Simulation summary

Hf4ZrMn5 (P4/mmm), spins alternating (100) planes by v2-sregTM → density of states within about 0.4 eV of the Fermi level 1.310 states/eV per atom, largest spin moment on one atom 0.615 μB
NpSrTl2F8 (Pmmm, #47) by r2SCAN → electron mass (along a) 32 m_e
HfCoBr6 (P-31c, #163) by HSE06 → sizes of the largest moments within atomic spheres (Co) 2.68 μB
CdPo (F-43m, #216) by r2SCAN+SOC (remark: The undoped crystal's own electrons and holes change the coefficient by 10 μV/K or more up to 10¹⁹ per cm³ at 300 K, up to 10¹⁹ at 600 K and up to 10²⁰ at 900 K, and the second set's often at heavier doping and lower temperature too. Those values, of which some even have their sign reversed, hang on the gap, and on giving electrons and holes the same relaxation time. r2SCAN can close a real gap. HSE06 gives these bands no gap) → undoped Seebeck coefficient with scattering by density of states (300 K) -97 μV/K, undoped Seebeck coefficient with scattering by density of states (600 K) -88 μV/K, undoped Seebeck coefficient with scattering by density of states (900 K) -80 μV/K
Ga2Cu2Te3S(20-1) surface (C2, #5), Cu termination above S and, on the other side, Te termination above Ga by r2SCAN+rVV10 → mean surface energy 0.57 J/m², mean tensile surface stress averaged over directions -0.2 N/m
InPdIrZr (F-43m, #216) by r2SCAN → states at the Fermi level per eV per atom of its element (Zr 4d) 0.62, states at the Fermi level per eV per atom of its element (Ir 5d) 0.60, states at the Fermi level per eV per atom of its element (Pd 4d) 0.35, states at the Fermi level per eV per atom of its element (In 5s) 0.044, states at the Fermi level per eV per atom of its element (In 5p) 0.44
rhombohedral Ga2O3(0001)/InP(111)A, lattice match 2 by r2SCAN+rVV10 with HSE06 band edges → valence offset (film less substrate) -4.11 eV, conduction offset (film less substrate) -0.862 eV
AsSeS (P1, #1), neutral Se monovacancy (site 2 of 2), 36-atom cell, from the pure elements by rVV10 → formation energy 0.17 eV
NiGaGe2O6 (R3), on the lattice of NiGaPb2O6 by PBEsol → computed band gap 0.00 eV
Mn3Co (I4/mmm) by r2SCAN → states at the Fermi level 0.45 per eV per atom
K2CuCl5 (I4mm), (111) surface by r2SCAN+rVV10 → surface energy 0.27 J/m2
r-BS (R-3m, #166), S-site N, in the growth that favours it most by r2SCAN+rVV10 with HSE06 band edges → formation energy with Fermi level in mid gap 1.86 eV
Sr2Pt3Ga4Sn (P-4m2) by r2SCAN → resistivity times mean free path along worst axis 45.5 ×10⁻¹⁶ Ω m²
SrRbCl3 (Pnma, #62), n-type carriers by HSE06+SOC → Seebeck coefficient at 600 K (doping 1e+18 per cm³) -471 μV/K, Seebeck coefficient at 600 K (doping 1e+19 per cm³) -276 μV/K, Seebeck coefficient at 600 K (doping 1e+20 per cm³) -109 μV/K
pyrochlore Ru2Lu2O7 by PBEsol+U → electronic permittivity 7.31, ionic permittivity 14.3, refractive index 2.70, birefringence 0.000, reflectance below the gap 0.212, electronic polarisability 20.4 Å³ per formula unit
amorphous Ti58Nb25Si17 by r2SCAN (remark: a learned potential made the glass) → density 5.505 g/cm³, mean coordination 12.2, mean bond length 2.892 Å, formation energy -0.193 eV/atom